According to r2SCAN+rVV10, TaCuS₃ [#11] has a K_0 of 42 GPa.
According to r²SCAN, Ni₃Co₂La [#51] has a K_0 of 122 GPa.
According to r²SCAN, InIrTaLi [#216] has a K_0 of 177 GPa.
At the r²SCAN level, BiTi₆Sb [#38] shows a K_0 of 110 GPa.
According to r2SCAN+rVV10, C6H7N3 [P21/c] has a K_0 of 13 GPa.
At the SevenNet-0 (machine-learned potential) level, CuVTa₂ [#131] shows a K_0 of 187 GPa.
According to r²SCAN, NbLaNaKO₅ [#129] has a K_0 of 79 GPa.
At the PBEsol level, AlCuSTe [#24] shows a K_0 of 70 GPa.